Simulation summary

Compound & Space group & Method & Result \\
\hline
Sc2Ge3Br12 & #6 & r²SCAN+rVV10 & unit-cell volume (Z = 1) 504.4 Å³ \\
AlLa2 & #123 & DFT-r2SCAN & unit cell volume 185.4 Å³; number of formula units Z 2 \\
cubic perovskite BaNbO3 & #221 & DFT-r2SCAN & unit cell volume (5 atoms) 68.88 Å³ \\
Hf3Ni2Cu & #123 & DFT-PBEsol & unit cell volume (6 atoms) 94.52 Å³ \\
Mg7In & #187 & vdW-DF2 & cell volume V 187.6 Å³; number of formula units Z 1; volume per atom 23.45 Å³ \\
ThCr2Si2-type LaPd2As2 & - & PBE+D3 & unit-cell volume (10 atoms) 190.8 Å³; volume per atom 19.08 Å³ \\
Hf6PtSn & R-3 & DFT-r2SCAN & cell volume (hexagonal axes, 24 atoms) 489.3 Å³; volume per atom 20.39 Å³ \\
iron vanadate-II & - & DFT-r2SCAN & unit cell volume (24 atoms) 284.4 Å³ \\